Calculated properties

1. RhCu₂Al [P4/mmm]: rev-vdW-DF2 (remark: doubtful: it includes the strain energy of another functional's geometry) formation energy per atom -0.41 eV atom⁻¹
2. NbFeRuAl [F-43m]: DFT-r2SCAN root-mean-square displacement of Nb along one axis at 298 K 0.051 Å, root-mean-square displacement of Fe along one axis at 298 K 0.057 Å, root-mean-square displacement of Ru along one axis at 298 K 0.051 Å, root-mean-square displacement of Al along one axis at 298 K 0.063 Å
3. CuInZrSe₃ [Cmcm], conduction electrons: HSE06 + spin-orbit coupling absolute Seebeck coefficient S(T = 300 K) at doping level N = 1e+18 cm⁻³ -576 μV/K, absolute Seebeck coefficient S(T = 300 K) at doping level N = 1e+19 cm⁻³ -382 μV/K, absolute Seebeck coefficient S(T = 300 K) at doping level N = 1e+20 cm⁻³ -207 μV/K, absolute Seebeck coefficient S(T = 300 K) at doping level N = 1e+21 cm⁻³ -42 μV/K
4. CoPdSe₃ [P-1]: DFT-r2SCAN local magnetic moment on Co 1.04 Bohr magnetons, local magnetic moment on Pd 0.06 Bohr magnetons